[MACE-MPA-0 (machine-learned potential)] La2Ni4ZnGa3 in P-4m2: E_form = -0.52 eV/atom
[PBEsol+D3(BJ)] La2PbI2 in R-3m (remark: doubtful: it includes the strain energy of another functional's geometry): E_form = -1.36 eV/atom
[r²SCAN+rVV10] CsSrSbCl6 in P312: E_form = -1.94 eV/atom
[r²SCAN+rVV10] Y5SbTe4 in I4/mmm: E_form = -1.54 eV/atom
[BLYP] NbWMn4 in P-3m1: E_form = -0.09 eV/atom
[r²SCAN] ZrHfO4 in Pmmm: E_form = -3.81 eV/atom
[GGA-PBE] wurtzite-derived ZnSiN2: E_form = -0.76 eV/atom
[r²SCAN] NaSrVO4 in P21/c: E_form = -2.84 eV/atom